DFT results

ZnTi(BO3)2 [P2_1/c], Li at the Zn position | DD-RSH-CAM (remark: further charges may be stable) | charge-state transition level (0/−) referenced to the VBM 1.80 eV | charge-state transition level (0/−) under the CBM 4.16 eV
alpha-Al2O3 [R-3c], Ca on Al's site next to a vacancy of Al | HSE06 (remark: Ca_Al–v_Al(+3) can rearrange into a lower defect; the host may rearrange around Ca_Al–v_Al(+3); Ca_Al–v_Al(+2) can rearrange into a lower defect; the host may rearrange around Ca_Al–v_Al(+2); Ca_Al–v_Al can rearrange into a lower defect) | charge-state transition level (3+/2+) referenced to the VBM 0.10 eV | charge-state transition level (3+/2+) under the CBM 8.00 eV
wurtzite beryllium oxide, missing O atom next to B at the Be position | PBE0 (remark: B_Be–v_O(-3) can rearrange into a lower defect; B_Be–v_O(-5) can rearrange into a lower defect; B_Be–v_O(-5) is lower with its parts further apart; some electrons of B_Be–v_O(-5) may be the host's own; B_Be–v_O(-5) may not be converged; B_Be–v_O can rearrange into a lower defect) | charge-state transition level (3−/5−) referenced to the VBM 9.66 eV
YInO3 [P63cm], interstitial O | r2SCAN with HSE06 band edges | charge-state transition level (−/2−) referenced to the VBM 2.19 eV | charge-state transition level (−/2−) under the CBM 1.38 eV
Ge4Se3S [P-1], H at an interstitial site | r2SCAN+rVV10 with HSE06 band edges | charge-state transition level (+/−) referenced to the VBM 0.75 eV | charge-state transition level (+/−) under the CBM 0.70 eV
BaLa2ZnS5 [I4/mcm], La-on-Zn antisite | r2SCAN with HSE06 band edges | charge-state transition level (+/0) referenced to the VBM 2.32 eV | charge-state transition level (+/0) under the CBM 0.02 eV
TaI2Cl2 [Immm], interstitial H | DD-RSH-CAM | charge-state transition level (+/0) referenced to the VBM 1.49 eV | charge-state transition level (+/0) under the CBM 1.13 eV
Cu2HfSe3 [C2/m], missing Se atom, Wyckoff 4i, at 0.42 0 0.65 in direct coordinates | r2SCAN with HSE06 band edges | charge-state transition level (2+/0) referenced to the VBM 0.52 eV | charge-state transition level (2+/0) under the CBM 0.76 eV
half-Heusler TaRuSb, Te at the Sb position | r2SCAN with HSE06 band edges (remark: further charges may be stable) | charge-state transition level (+/0) referenced to the VBM 1.29 eV | charge-state transition level (+/0) under the CBM 0.01 eV
SiSe2 [I-42d], Se vacancy | DD-RSH-CAM | charge-state transition level (2+/0) referenced to the VBM 0.94 eV | charge-state transition level (2+/0) under the CBM 2.76 eV | charge-state transition level (0/−) referenced to the VBM 2.77 eV | charge-state transition level (0/−) under the CBM 0.93 eV | charge-state transition level (−/2−) referenced to the VBM 2.95 eV | charge-state transition level (−/2−) under the CBM 0.75 eV
IGZO [P2/m], Sn at the Ga position next to N at the O position, ordered alloy phase | PBE0 | charge-state transition level (+/0) referenced to the VBM 1.70 eV
Bi12GeO20 [I23], missing Bi atom | HSE06 (remark: further charges may be stable) | charge-state transition level (2+/+) referenced to the VBM 0.67 eV | charge-state transition level (2+/+) under the CBM 2.95 eV | charge-state transition level (+/3−) referenced to the VBM 1.31 eV | charge-state transition level (+/3−) under the CBM 2.31 eV
silicon, native Si interstitial next to substitutional Au | r2SCAN (remark: Au_Si–Si_i(+1) has rearranged away from the named sites) | charge-state transition level (+/−) referenced to the VBM 0.69 eV
LiBeN [P2_1/c], Co at the Li position | DD-RSH-CAM | charge-state transition level (2+/+) referenced to the VBM 0.23 eV | charge-state transition level (2+/+) under the CBM 4.73 eV | charge-state transition level (+/0) referenced to the VBM 3.87 eV | charge-state transition level (+/0) under the CBM 1.09 eV | charge-state transition level (0/−) referenced to the VBM 4.96 eV | charge-state transition level (0/−) under the CBM 0.00 eV
double perovskite Ba2DySbO6, Si at the Sb position | r2SCAN with HSE06 band edges (remark: further charges may be stable; 4f levels left out) | charge-state transition level (0/−) referenced to the VBM 1.42 eV | charge-state transition level (0/−) under the CBM 4.21 eV
MgHg2Se3 [Imm2], N on Se's site, site 2b at 0 0.5 0.27 | HSE06 (remark: further charges may be stable) | charge-state transition level (3+/2+) referenced to the VBM 0.06 eV | charge-state transition level (3+/2+) under the CBM 0.91 eV | charge-state transition level (2+/−) referenced to the VBM 0.31 eV | charge-state transition level (2+/−) under the CBM 0.66 eV
HZO [P2_1], H at an interstitial site | r2SCAN with HSE06 band edges (remark: further charges may be stable) | charge-state transition level (+/−) referenced to the VBM 3.90 eV | charge-state transition level (+/−) under the CBM 1.81 eV
barium diselenide [C2/c], F at the Se position | r2SCAN+rVV10 with HSE06 band edges | charge-state transition level (0/−) referenced to the VBM 0.57 eV | charge-state transition level (0/−) under the CBM 1.07 eV
LaTmO3 [Pnma], Mg on Tm's site | r2SCAN with HSE06 band edges (remark: 4f levels left out) | charge-state transition level (+/0) referenced to the VBM 0.72 eV | charge-state transition level (+/0) under the CBM 5.73 eV | charge-state transition level (0/−) referenced to the VBM 0.85 eV | charge-state transition level (0/−) under the CBM 5.60 eV
beta-silicon nitride [P6_3/m], Hf at the Si position next to Hf at the Si position | r2SCAN (remark: some electrons of Hf_Si–Hf_Si(-3) may be the host's own) | charge-state transition level (2−/3−) referenced to the VBM 4.94 eV
zinc thiogallate [P-42m], missing Zn atom | r2SCAN with HSE06 band edges (remark: further charges may be stable) | charge-state transition level (2+/0) referenced to the VBM 0.79 eV | charge-state transition level (2+/0) under the CBM 2.38 eV | charge-state transition level (−/2−) referenced to the VBM 1.68 eV | charge-state transition level (−/2−) under the CBM 1.50 eV
Fe3Al2Si3 [P-1], H at an interstitial site | r2SCAN with HSE06 band edges (remark: further charges may be stable) | charge-state transition level (+/0) referenced to the VBM 0.45 eV | charge-state transition level (+/0) under the CBM 0.55 eV
Al2GeO4F2 [Pnma], O on F's site | HSE06 | charge-state transition level (+/0) referenced to the VBM 0.04 eV | charge-state transition level (+/0) under the CBM 6.43 eV | charge-state transition level (0/−) referenced to the VBM 2.81 eV | charge-state transition level (0/−) under the CBM 3.66 eV
PdGeO4 [C2/m], native Ge interstitial | r2SCAN+rVV10 with HSE06 band edges (remark: further charges may be stable) | charge-state transition level (4+/3+) referenced to the VBM 1.27 eV | charge-state transition level (4+/3+) under the CBM 1.84 eV